Calculated properties

ZnNiAlO<sub>4</sub> in C2/c, calculated at 600 K | r2SCAN+U | median free path (heat carriers): 43 nm | median speed (heat carriers): 4.1 km/s | median lifetime (heat carriers): 9.1 ps
AcOBr in P4/nmm, at 300 K | r²SCAN | median free path (heat carriers): 19 nm | median speed (heat carriers): 1.9 km/s | median lifetime (heat carriers): 11 ps
Ca<sub>4</sub>Ta<sub>2</sub>O<sub>9</sub> in P2<sub>1</sub>/c, calculated at 600 K | r²SCAN | median free path (heat carriers): 11 nm | median speed (heat carriers): 3.1 km/s | median lifetime (heat carriers): 3.5 ps
Gd<sub>3</sub>Au<sub>3</sub>Bi<sub>4</sub> in I-43d, calculated at 300 K | r2SCAN+rVV10 | median free path (heat carriers): 49 nm | median speed (heat carriers): 1.6 km/s | median lifetime (heat carriers): 31 ps
Ca<sub>3</sub>P<sub>2</sub> in Ia-3, calculated at 300 K | r2SCAN+rVV10 | median free path (heat carriers): 54 nm | median speed (heat carriers): 2.7 km/s | median lifetime (heat carriers): 19 ps
TiMnCoSi in F-43m, at 300 K | r²SCAN | median free path (heat carriers): 42 nm | median speed (heat carriers): 3.5 km/s | median lifetime (heat carriers): 15 ps
Ho<sub>3</sub>CuSiS<sub>7</sub> in P6<sub>3</sub>, calculated at 300 K | r²SCAN | median free path (heat carriers): 56 nm | median speed (heat carriers): 2.4 km/s | median lifetime (heat carriers): 15 ps
Tb<sub>2</sub>SiO<sub>4</sub>Se in Pbcm, calculated at 600 K | r²SCAN | median free path (heat carriers): 6.2 nm | median speed (heat carriers): 2.2 km/s | median lifetime (heat carriers): 3.5 ps
CoGa<sub>2</sub>Se<sub>4</sub> in I-4, calculated at 300 K | r²SCAN | median free path (heat carriers): 110 nm | median speed (heat carriers): 2.1 km/s | median lifetime (heat carriers): 52 ps
SrNi3(CO3)4 in R32, at 600 K | r2SCAN+U | median free path (heat carriers): 2.3 nm | median speed (heat carriers): 2.6 km/s | median lifetime (heat carriers): 0.88 ps